r2SCAN+rVV10 predicts that V<sub>2</sub>TaTe<sub>6</sub> [C2/m] has a computed band gap of 0.0 eV.
PET-OMat-S (machine-learned potential) gives Rh<sub>3</sub>Ru<sub>4</sub> [I4/mmm] a lowest optical phonon at the zone centre (negative if imaginary) of 90.54 cm⁻¹.
r2SCAN+rVV10 with HSE06 band edges gives S<sub>O</sub> in C<sub>2</sub>H<sub>10</sub>N<sub>2</sub>O<sub>6</sub>P<sub>2</sub>Zn<sub>2</sub> [P2<sub>1</sub>/c] (4e site (0.01, 0.67, 0.5)) a transition level above valence band (+1/0) of 1.13 eV, a transition level below conduction band (+1/0) of 5.97 eV, a transition level above valence band (0/-2) of 5.38 eV and a transition level below conduction band (0/-2) of 1.71 eV.
r2SCAN gives TiCaSrO<sub>4</sub> [I4mm] a computed least direct gap of 2.62 eV.
r2SCAN+U+rVV10 gives Mo<sub>3</sub>Ni<sub>2</sub>Cl<sub>14</sub> [P-1] a largest atomic moment of 2.07 μB.
r2SCAN predicts that the (001) WNb<sub>3</sub> surface [Pmma] has a work function of 3.7 eV.
r2SCAN predicts that LaSnF7 [P21] has a mean Bader basin volume (La) of 17.9 Å³, a mean Bader basin volume (Sn) of 9.2 Å³ and a mean Bader basin volume (F) of 16.2 Å³.
HSE06 predicts that Te vacancy in CaAgSbTe3 [P21/m] (site 2e at 0.74 0.25 0.99) (remark: further charges may be stable) has a transition level above valence band (+2/0) of 0.47 eV and a transition level below conduction band (+2/0) of 0.74 eV.
r2SCAN gives ZrCe<sub>2</sub>Ca<sub>3</sub>P<sub>6</sub> [C2/m] a distance to the next valence band of 0.00 eV.
r2SCAN predicts that a-PSeS (atomic ratio P:Se:S = 10:77:13) (remark: a learned potential made the glass) has a static dielectric constant of 8.590.
r2SCAN gives YKP<sub>4</sub>O<sub>12</sub> [P2<sub>1</sub>] an energy above hull of 0.0 meV/atom, a cohesive energy of 5.58 eV/atom and a density of 3.12 g/cm³.
the study of a defect (r2SCAN, against HSE06's band edges) gives V on Ga's site in CaGa2O4 [P21/c] a defect's formation energy in mid-gap, under the growth that favours it of -0.37 eV.
r2SCAN gives TlNa<sub>5</sub>S<sub>4</sub> [P2<sub>1</sub>/m] an energy above hull of 0.0 meV/atom, a cohesive energy of 3.01 eV/atom, a density of 3.16 g/cm³ and a formation energy with spin-orbit coupling of -1.077 eV/atom.
r2SCAN gives Ag<sub>2</sub>Cu<sub>7</sub> [I4/mmm] a bulk modulus of 141 GPa.
r2SCAN+SOC gives RuNiTi<sub>2</sub>Sb<sub>2</sub> [I-42d] (remark: The undoped crystal's own electrons and holes change the coefficient by 10 μV/K or more up to 10¹⁹ per cm³ at 600 K and up to 10²⁰ at 900 K, and the second set's often at heavier doping and lower temperature too. Those values, of which some even have their sign reversed, hang on the gap, and on giving electrons and holes the same relaxation time. HSE06 gives these bands a gap of 0.75 eV) a undoped Seebeck coefficient (a, 300 K) of -81 μV/K, a undoped Seebeck coefficient (a, 600 K) of -68 μV/K, a undoped Seebeck coefficient (a, 900 K) of -64 μV/K, a undoped Seebeck coefficient (c, 300 K) of 269 μV/K, a undoped Seebeck coefficient (c, 600 K) of 162 μV/K and a undoped Seebeck coefficient (c, 900 K) of 126 μV/K.
r2SCAN gives Zn<sub>8</sub>Co<sub>4</sub>Sc [I4/mmm] a site moments (Sc) of 0.03 μB and a site moments (Co) of 1.54 μB.